tetragonal HfGa₂Al (space group I4/mmm) was studied in r²SCAN, where its energy above hull equals 71 meV/atom, its cohesive energy equals 4.28 eV/atom, its states at Fermi level equals 0.26 per eV per atom, its unenhanced Sommerfeld coefficient equals 2.44 mJ/(mol K²), its density equals 8.57 g/cm³ and its formation energy with spin-orbit coupling equals -0.375 eV/atom. orthorhombic V₆Mo₅Pt (space group Immm) was studied in r²SCAN, where its energy above hull equals 4 meV/atom, its cohesive energy equals 5.41 eV/atom, its states at Fermi level equals 0.49 per eV per atom, its unenhanced Sommerfeld coefficient equals 13.8 mJ/(mol K²), its density equals 9.53 g/cm³ and its formation energy with spin-orbit coupling equals -0.252 eV/atom. CaIr2Al10 (space group Cmcm) was studied in r²SCAN, where its energy above hull equals 0.0 meV/atom, its cohesive energy equals 4.60 eV/atom, its states at Fermi level equals 0.15 per eV per atom, its unenhanced Sommerfeld coefficient equals 4.7 mJ/(mol K²), its density equals 5.47 g/cm³ and its formation energy with spin-orbit coupling equals -0.573 eV/atom. Sr2PdH4 (space group Pnma) was studied in r²SCAN, where its isochoric heat capacity (50 K) equals 37.8 J/(mol K), its isochoric heat capacity (100 K) equals 65.1 J/(mol K), its isochoric heat capacity (200 K) equals 96.6 J/(mol K), its isochoric heat capacity (298 K) equals 116.9 J/(mol K), its isochoric heat capacity (600 K) equals 147.7 J/(mol K) and its isochoric heat capacity (1000 K) equals 162.4 J/(mol K). Within PBEsol+DMFT, trigonal WMo₂O₈ (space group P3̄m1) (-3% biaxial strain in the (0001) plane) is found to have an electronic heat capacity coefficient γ of 6.79 mJ/(mol K²). Within r²SCAN, orthorhombic Sr₇Al₃N₂ (space group Cmmm) is found to have an energy above hull of 182 meV/atom, a cohesive energy of 3.15 eV/atom, a states at Fermi level of 0.49 per eV per atom, an unenhanced Sommerfeld coefficient of 13.9 mJ/(mol K²) and a density of 3.42 g/cm³. rhombohedral CoAuS₂ (space group R3̄m) was studied in r²SCAN, where its isochoric heat capacity (50 K) equals 22.0 J/(mol K), its isochoric heat capacity (100 K) equals 42.4 J/(mol K), its isochoric heat capacity (200 K) equals 73.2 J/(mol K), its isochoric heat capacity (298 K) equals 86.0 J/(mol K), its isochoric heat capacity (600 K) equals 96.0 J/(mol K) and its isochoric heat capacity (1000 K) equals 98.4 J/(mol K). Within r²SCAN, trigonal Sc₃ZrC₂S₂ (space group P3m1) is found to have an energy above hull of 37 meV/atom, a cohesive energy of 6.41 eV/atom, a states at Fermi level of 0.27 per eV per atom, an unenhanced Sommerfeld coefficient of 5.12 mJ/(mol K²) and a density of 4.24 g/cm³. Within r2SCAN+rVV10, amorphous Si42N35H23 at 2.465 g/cm³ (remark: a learned potential made the glass) is found to have a vibrational entropy at 300 K of 1.26 k_B per atom and a zero-point energy of 131 meV/atom. Within r²SCAN, cubic LaAu₃Sc₄O₁₂ (space group Im3̄) is found to have a vibrational entropy (50 K) of 24 J/(mol K), a vibrational entropy (100 K) of 92 J/(mol K), a vibrational entropy (200 K) of 248 J/(mol K), a vibrational entropy (298 K) of 388 J/(mol K), a vibrational entropy (600 K) of 690 J/(mol K) and a vibrational entropy (1000 K) of 934 J/(mol K). orthorhombic La₃Au₂Ga₉ (space group Immm) was studied in r²SCAN, where its energy above hull equals 82 meV/atom, its cohesive energy equals 3.79 eV/atom, its states at Fermi level equals 0.37 per eV per atom, its unenhanced Sommerfeld coefficient equals 12.2 mJ/(mol K²), its density equals 8.32 g/cm³ and its formation energy with spin-orbit coupling equals -0.640 eV/atom. rhombohedral CdAlBiTe (space group R3m) was studied in r2SCAN+rVV10, where its isochoric heat capacity (50 K) equals 46.0 J/(mol K), its isochoric heat capacity (100 K) equals 71.6 J/(mol K), its isochoric heat capacity (200 K) equals 89.6 J/(mol K), its isochoric heat capacity (298 K) equals 94.8 J/(mol K), its isochoric heat capacity (600 K) equals 98.4 J/(mol K) and its isochoric heat capacity (1000 K) equals 99.2 J/(mol K). Within r2SCAN+rVV10, orthorhombic BaCaZnAs₂ (space group Cmc2₁) is found to have an isochoric heat capacity (50 K) of 46.5 J/(mol K), an isochoric heat capacity (100 K) of 90.0 J/(mol K), an isochoric heat capacity (200 K) of 114.0 J/(mol K), an isochoric heat capacity (298 K) of 119.5 J/(mol K), an isochoric heat capacity (600 K) of 123.5 J/(mol K) and an isochoric heat capacity (1000 K) of 124.0 J/(mol K). hexagonal BaAgP (space group P6₃/mmc) was studied in PBEsol, where its entropy at 298.15 K equals 120.96 J/(mol K). M-fergusonite DyTaO₄ was studied in r²SCAN, where its isochoric heat capacity (50 K) equals 19.8 J/(mol K), its isochoric heat capacity (100 K) equals 49.8 J/(mol K), its isochoric heat capacity (200 K) equals 90.6 J/(mol K), its isochoric heat capacity (298 K) equals 113.4 J/(mol K), its isochoric heat capacity (600 K) equals 138.0 J/(mol K) and its isochoric heat capacity (1000 K) equals 145.2 J/(mol K). Within r²SCAN, WC-type VN (space group P6̄m2) is found to have a mean linear thermal expansion coefficient at 300 K of 4.648 10⁻⁶/K, a mean Grüneisen parameter at 300 K of 1.540, a heat capacity at constant pressure at 300 K of 33.10 J/(mol K) and an entropy at 298.15 K of 21.04 J/(mol K). In the lab, VN (Fm-3m) shows a linear thermal expansion coefficient of 8.1 10⁻⁶/K (294 to 1366 K, approximate), a heat capacity of 9.08 cal/(mol K) (298.15 K, low-temperature calorimetry) and a standard entropy of 8.91 cal/(mol K) (298 K, S298 - S0, without zero-point entropy). hexagonal BaPd₃Pt₂ (space group P6/mmm) was studied in r²SCAN, where its energy above hull equals 78 meV/atom, its cohesive energy equals 4.69 eV/atom, its states at Fermi level equals 0.80 per eV per atom, its unenhanced Sommerfeld coefficient equals 11.28 mJ/(mol K²), its density equals 12.01 g/cm³ and its formation energy with spin-orbit coupling equals -0.389 eV/atom. Within PBEsol+DMFT, tetragonal CoRh (space group P4/nmm) is found to have an electronic heat capacity coefficient γ of 20.16 mJ/(mol K²). Within r²SCAN, orthorhombic MnRuAs₂ (space group Pmn2₁) is found to have an energy above hull of 54 meV/atom, a cohesive energy of 4.19 eV/atom, a states at Fermi level of 0.46 per eV per atom, an unenhanced Sommerfeld coefficient of 4.36 mJ/(mol K²) and a density of 8.08 g/cm³. Within r²SCAN, orthorhombic TaVCoPt (space group Pmmm) is found to have an energy above hull of 67 meV/atom, a cohesive energy of 6.13 eV/atom, a states at Fermi level of 0.54 per eV per atom, an unenhanced Sommerfeld coefficient of 5.12 mJ/(mol K²), a density of 14.22 g/cm³ and a formation energy with spin-orbit coupling of -0.382 eV/atom. monoclinic Rh₂Co (space group C2/m) (+1.5% uniaxial strain along [010], other dimensions held) was studied in PBEsol+DMFT, where its electronic heat capacity coefficient γ equals 30.27 mJ/(mol K²). Within PBEsol+DMFT, hexagonal ScVB₄ (space group P6/mmm) is found to have an electronic heat capacity coefficient γ of 3.600 mJ/(mol K²). Within r2SCAN+rVV10, non-crystalline Hf₀.₃₇Al₀.₃₃La₀.₃O₁.₆₉ (remark: a learned potential made the glass) is found to have a vibrational entropy at 300 K of 2.43 k_B per atom and a zero-point energy of 69.1 meV/atom. Within r²SCAN, tetragonal CrNi₂Pt₉ (space group P4/mmm) is found to have an energy above hull of 11 meV/atom, a cohesive energy of 5.50 eV/atom, a states at Fermi level of 1.27 per eV per atom, an unenhanced Sommerfeld coefficient of 36.0 mJ/(mol K²), a density of 18.43 g/cm³ and a formation energy with spin-orbit coupling of -0.160 eV/atom.